First-principles data

When chalcopyrite silver aluminum sulfide is calculated with r²SCAN+D3, the lattice parameter along the a axis is 5.702 Å and the length of lattice vector c is 10.277 Å. As measured, it has a = 5.707, c = 10.28 Å (chalcopyrite, 298 K).

We ran r2SCAN on an Ag-on-Ga substitution in wurtzite gallium arsenide (substitution level 1/18) and found that its lattice parameter along the a axis is 3.990 Å, its length of lattice vector c is 6.626 Å, its ⟨dNN⟩ (dopant site, 4-fold coordination) is 2.525 Å and its ΔV/V (per-atom volumes) is 0.463 %.

We ran r2SCAN on RbGaBiH (P3m1) and found that its lattice parameter along the a axis is 4.515 Å and its length of lattice vector c is 6.308 Å.

When monoclinic Cd2HgMgTe4 (Pm) (at 4 GPa) is calculated with HSE06, the lattice parameter along the a axis is 7.749 Å, the unit-cell edge length b is 4.515 Å, the length of lattice vector c is 7.770 Å, the density is 6.207 g/cm3, the ⟨dNN⟩ is 2.739 Å and the shortest bond length from Hg to its first coordination sphere is 2.765 Å.